First-principles data

[r2SCAN+rVV10] Zr2InN [P63/mmc]: area-weighted mean surface energy from the Wulff construction = 1.857 J m-2, percentage of total facet area from the dominant form in the equilibrium morphology = 46 %, ECS flatness = 1, elongation of the crystal's equilibrium form = 1.23, sphericity (Wulff construction) = 0.94, 5 nm particle formation energy = -1.013 eV atom⁻¹